DD-RSH-CAM predicts that CsIrTe₂ (R-3m) has a computed band gap of 1.6 eV.

r²SCAN predicts that Sm4Co3Ga16 (P4/mmm) (remark: 4f levels left out) has a computed band gap of 0.0 eV.

optB88-vdW predicts that Mg₂Sn₃PbAs₄ (Pm) has a computed band gap of 0.0 eV.